compound; space group; system; measured; theory; remark; result
elpasolite (dipotassium sodium hexafluoroaluminate); -; -; -; mBJ; -; CBM effective mass 0.62 m_0
La3Mg3Ni2; C2/m; -; -; r2SCAN meta-GGA; -; K_0 46 GPa
Na3Sr(O2)4; Fmmm; -; -; r2SCAN meta-GGA; -; "R(450 nm) 2 %; R(550 nm) 1 %; R(633 nm) 1 %; R(650 nm) 1 %"
In2Ga2AsSbP2; Pm; -; -; r2SCAN meta-GGA; -; "m_h* (harmonic average over directions) 0.126 m_0; maximum zone-centre vibrational frequency of the computational cell 354.1 cm-1; enthalpy of mixing ΔH_mix from the Pm end members In2Ga2AsSb3 and In2Ga2AsP3 10.08 meV per atom"
Pd2BiAs; R-3m; -; -; r2SCAN meta-GGA; -; "C_abs/V of a small sphere in water (400–700 nm) 16 μm²/μm³; C_abs/V of a small sphere in water (700–1350 nm) 3.9 μm²/μm³"
Fe2Al3; I4/mmm; -; -; r2SCAN meta-GGA; -; DOS(E_F) 0.54 per eV per atom
Ca7Pt2Au2; Imm2; -; -; r2SCAN meta-GGA; -; "Ca-3d N(E_F) per eV per Ca atom 0.31; Pt-5d N(E_F) per eV per Pt atom 0.075; Au-5d N(E_F) per eV per Au atom 0.025"
Sr3Ti2ZrO9; P-3m1; -; -; rigid-ion Morse (force field); without LO-TO splitting; highest phonon wavenumber at q = 0 (without LO–TO splitting) 899 cm-1
NaFeNbSe3; P21/m; -; -; HSE06 hybrid DFT; -; calculated E_g 0.84 eV
MoO2; Pbcn; -; -; r2SCAN+U; -; "modulus of rigidity 83 GPa; modulus of elasticity in tension 223 GPa"
Cu6InSn; P4/mmm; SL with (m, n) = (1, 1); -; HSE06 hybrid DFT; -; density of states N(E) averaged over approximately E_F ± 0.4 eV 0.225 states/eV per atom
Sn3GeSe4; R3m; +1% axial strain in the [0001] direction; -; r2SCAN meta-GGA; -; calculated smallest direct gap 0.232 eV
La2Ni2Cu; P4/mbm; -; -; r2SCAN meta-GGA; -; "Re ε_r at 633 nm wavelength -5.1; imaginary relative permittivity (2nk) at 633 nm 23"
Ca2AgBiS4; Fmm2; Ca_Bi center; -; HSE06 hybrid DFT; further charges may be stable; "acceptor level (0/−1) above E_v 0.00 eV; acceptor level (0/−1) below E_c 1.31 eV"
rhombohedral KYS2(10-14)/B1 lithium fluoride (100) heterojunction; -; -; -; r2SCAN+rVV10 with HSE06 band edges; -; "VBO (KYS2 relative to LiF) 4.63 eV; CBO (KYS2 relative to LiF) -3.97 eV"
C11H12ClF3N2O2RuS; P-1; Ru-99 Mossbauer data; -; r2SCAN+rVV10; -; "Ru Mössbauer shift δ (w.r.t. Ru metal) -0.57 mm/s; nuclear quadrupole coupling constant of ruthenium 0.70 mm/s; main component V_zz of the EFG tensor at Ru 9.04 ×10²¹ V/m²; (V_xx − V_yy)/V_zz at the Ru site 0.15"
CaLa2BiO6; R3; -; -; r2SCAN meta-GGA; -; "occupation n_6p per Bi atom 1.2; mean energy of the filled bismuth 6p states measured from the valence band edge -4.42 eV; occupation n_2p per O atom 4.9; mean energy of the filled oxygen 2p states measured from the valence band edge -2.60 eV"
Nb0.44Te0.56O2.22 glass; -; -; -; r2SCAN+rVV10; a learned potential made the glass; "density (d) 5.144 g/cm³; modulus of elasticity in tension 61.7 GPa; mean number of nearest neighbours around a cation 4.87; bond length (mean) 1.969 Å; formation energy -1.93 eV per atom"
K3BiNi2O6; C2/m; -; -; r2SCAN+U; -; largest sphere-integrated spin magnetic moment 1.71 Bohr magnetons
wurtzite MgTe; P63mc; N on Te's site; -; HSE06 hybrid DFT; further charges may be stable; "transition level (+3/0) above E_v 0.26 eV; transition level (+3/0) below E_c 3.11 eV; acceptor level (0/−1) above E_v 0.35 eV; acceptor level (0/−1) below E_c 3.02 eV"
Eu3Ni6Si2; Im-3m; -; -; r2SCAN meta-GGA; -; K_0 97 GPa
cubic perovskite barium titanate; -; -; BaTiO3 (P4mm): formation enthalpy -1659.8 kJ/mol (298 K); optB86b-vdW; -; enthalpy of formation -3.36 eV per atom
K2Pt(NO2)3Cl3; P21/m; -; K2Pt(NO2)3Cl3 (phase not stated): refractive index 1.791 (single crystal, greatest principal value, isomer with one NO2-Cl trans pair); r2SCAN shifted to the HSE06 gap; -; "refractive index along the b axis at 589 nm 1.94; refractive index at 589 nm for light polarized at 23° to a 1.95; refractive index at 589 nm at 12° to the c axis 2.09"
HfZrO4 (HZO); Pc; nearest-neighbor Al_Zr–Al_Zr pair, ordered mixed crystal; -; HSE06 hybrid DFT; "the host may rearrange around Al_Zr–Al_Zr(0); the host may rearrange around Al_Zr(+1)"; E_bind (isolated defects minus complex) for Fermi level at the host's own trapped hole's level 1.05 eV